crystal; symmetry; functional; result
LiBaPuTe3; Cmcm; r2SCAN+rVV10; "nearest neighbours (Li–Te) 2.75 Å; nearest neighbours (Pu–Te) 3.11 Å; nearest neighbours (Ba–Te) 3.47 Å"
ScIrGa; P-62m; DFT (r2SCAN); "nearest neighbours (Ir–Ga) 2.57 Å; nearest neighbours (Sc–Ir) 2.79 Å"
Zr4Nb2Au3C3; C2/c; DFT (r2SCAN); "nearest neighbours (Nb–C) 2.16 Å; nearest neighbours (Zr–C) 2.32 Å; nearest neighbours (Au–Au) 2.92 Å"
Ni2RhIrAl4; R-3m; DFT (r2SCAN); "nearest neighbours (Ni–Al) 2.54 Å; nearest neighbours (Rh–Al) 2.54 Å; nearest neighbours (Ir–Al) 2.55 Å"
C15H15NO4; P-1; r2SCAN+rVV10; "nearest neighbours (H–O) 0.99 Å; nearest neighbours (C–H) 1.08 Å; nearest neighbours (C–O) 1.23 Å; nearest neighbours (C–N) 1.33 Å"
Ca3Pd2Pt; P4/mmm; DFT (r2SCAN); "nearest neighbours (Ca–Pt) 2.99 Å; nearest neighbours (Ca–Pd) 3.03 Å"
Sc4AuAlC2; P-6m2; DFT (r2SCAN); "nearest neighbours (Sc–C) 2.26 Å; nearest neighbours (Sc–Au) 2.92 Å; nearest neighbours (Sc–Al) 3.11 Å"
K2NaTlBr6; P21/c; r2SCAN+rVV10; "nearest neighbours (Tl–Br) 2.74 Å; nearest neighbours (Na–Br) 2.88 Å; nearest neighbours (K–Br) 3.25 Å"
Fe14ZnGe; Cmmm; DFT (r2SCAN); "nearest neighbours (Fe–Fe) 2.46 Å; nearest neighbours (Fe–Ge) 2.50 Å; nearest neighbours (Fe–Zn) 2.50 Å"
Rb2NaAlCl6; Fm-3m; r2SCAN+rVV10; "nearest neighbours (Al–Cl) 2.33 Å; nearest neighbours (Na–Cl) 2.68 Å; nearest neighbours (Rb–Cl) 3.55 Å"
Sc3Ga2Al4; C2/m; DFT (r2SCAN); "nearest neighbours (Ga–Al) 2.53 Å; nearest neighbours (Sc–Al) 2.96 Å; nearest neighbours (Sc–Ga) 2.97 Å"
Sc5HfZr2; Pbam; DFT (r2SCAN); "nearest neighbours (Sc–Zr) 3.13 Å; nearest neighbours (Hf–Zr) 3.15 Å; nearest neighbours (Sc–Hf) 3.19 Å; nearest neighbours (Sc–Sc) 3.20 Å"
Cs2CaV2O7; P21/c; DFT (r2SCAN); "nearest neighbours (V–O) 1.68 Å; nearest neighbours (Ca–O) 2.35 Å; nearest neighbours (Cs–O) 3.08 Å"
In7Ga2; P-31m; DFT (r2SCAN); "nearest neighbours (In–Ga) 2.91 Å; nearest neighbours (In–In) 3.01 Å"
RuBrCl6; C2/c; r2SCAN+rVV10; "nearest neighbours (Ru–Cl) 2.26 Å; nearest neighbours (Br–Cl) 2.39 Å"
C6H18Cl2N2O2Zn; P21; r2SCAN+rVV10; "nearest neighbours (H–C) 1.08 Å; nearest neighbours (N–O) 1.39 Å; nearest neighbours (Zn–O) 1.96 Å; nearest neighbours (Zn–Cl) 2.25 Å"
Sr4MnTiO8; Cmmm; r2SCAN+U; "nearest neighbours (Mn–O) 1.89 Å; nearest neighbours (Ti–O) 1.95 Å; nearest neighbours (Sr–O) 2.48 Å"
PtAg7; Fm-3m; DFT (r2SCAN); "nearest neighbours (Ag–Ag) 2.88 Å; nearest neighbours (Pt–Ag) 2.88 Å"
ZrTa2C2; Immm; DFT (r2SCAN); "nearest neighbours (Ta–C) 2.17 Å; nearest neighbours (Zr–C) 2.33 Å"
BaWF6; C2/m; r2SCAN+U; "nearest neighbours (W–F) 1.94 Å; nearest neighbours (Ba–F) 2.74 Å"
RhIrPt; P4/nmm; DFT (r2SCAN); "nearest neighbours (Rh–Ir) 2.69 Å; nearest neighbours (Pt–Pt) 2.72 Å"
CaAl2Si2-type BaCd2As2; P-3m1; r2SCAN+rVV10; "nearest neighbours (Cd–As) 2.74 Å; nearest neighbours (Ba–As) 3.30 Å"
Sr4CuAg3; Pmm2; DFT (r2SCAN); "nearest neighbours (Cu–Ag) 2.72 Å; nearest neighbours (Ag–Ag) 2.86 Å; nearest neighbours (Sr–Cu) 3.22 Å; nearest neighbours (Sr–Ag) 3.23 Å"
manganotantalite (MnTa2O6); -; r2SCAN+U; "nearest neighbours (Ta–O) 1.81 Å; nearest neighbours (Mn–O) 2.15 Å"